compound; symmetry; theory; result
CoAg2Cu; P4/mmm, tetragonal; optPBE-vdW; cell volume V (Z = 1) 59.59 Å³
Ba2CdBi2; Ibam; r2SCAN+rVV10; volume of the conventional unit cell (Z = 4) 786.4 Å³
Cs8VAs14O3F; P1, triclinic; r2SCAN+rVV10; "volume of the conventional unit cell 896.9 Å³; number of atoms in the cell 27"
Hf2Ni2Sn; P4/mbm, tetragonal; r2SCAN; "volume of the unit cell 166.7 Å³; number of atoms in the cell 10"